compound & symmetry & method & result \\
\hline
TaCuS2 & P63mc & vdW-DF-cx & volume of the conventional unit cell 128.6 Å³; number of formula units Z 2 \\
TiTaNbC3 & P3m1 & MACE-MPA-0 (machine-learned potential) & volume of the unit cell (Z = 1) 65.52 Å³ \\
monoclinic Ge$_2$Bi$_2$Te$_3$Se$_3$ & #8 & MACE-MPA-0+D3(BJ) (machine-learned potential) & unit cell volume 600.9 Å³; number of formula units Z 2 \\
cubic Ru$_2$TaSn intermetallic & #225 & GGA-PBE & unit cell volume (Z = 4) 261.0 Å³ \\
hexagonal Ba$_4$Ca$_8$H$_{21}$F$_3$ & #189 & r²SCAN & volume of the unit cell (Z = 1) 514.4 Å³ \\
CrO$_{5}$Ru & P$\bar{1}$, No. 2 & r²SCAN+rVV10 & unit cell volume 183.4 Å³; number of formula units Z 2 \\
cubic Ba (barium metal) & #229 & r²SCAN+rVV10 & unit cell volume (2 atoms) 125.5 Å³; volume per atom 62.73 Å³ \\
Zn2SnSiAs2P2 & P1 & MACE-MPA-0 (machine-learned potential) & cell volume 182.0 Å³; number of formula units Z 1 \\
YAgPb2S4 & P2/m & HSE & cell volume (Z = 1) 191.3 Å³ \\
Ti3MoC2N2 & Cmmm & r²SCAN-L & cell volume (16 atoms) 158.6 Å³ \\
WC-type niobium mononitride & #187 & optB88-vdW & cell volume (Z = 1) 22.18 Å³ \\
YCo2P2 & Fmmm & r²SCAN & unit cell volume 275.0 Å³; number of formula units Z 4 \\
otavite (cadmium carbonate) & #167 & GGA-PBEsol & volume of the conventional unit cell (hexagonal axes) 344.7 Å³; number of atoms in the cell 30; volume per atom 11.49 Å³ \\
EuZnIn2Sn & I4mm & r²SCAN+rVV10 & volume of the conventional unit cell (Z = 2) 253.1 Å³; volume per atom 25.31 Å³ \\
tetragonal CoNi$_2$Ge$_6$ (cobalt nickel germanide) & #139 & GGA-PBEsol & cell volume 268.5 Å³; number of atoms in the cell 18; volume per atom 14.91 Å³ \\
D022 zirconium trialuminide & - & PET-OMAD-S (machine-learned potential) & unit-cell volume (8 atoms) 138.2 Å³ \\